First-principles data

| Compound | Space group | Functional | Position of the strongest infrared absorption band [cm⁻¹] | Intensity of the strongest IR band [km/mol] | Total IR intensity [km/mol] | Highest infrared-active longitudinal optical mode frequency [cm⁻¹] |
|---|---|---|---|---|---|---|
| Li2ZnGeO4 | Pc | r2SCAN | 700 | 334 | 3924 | 814 |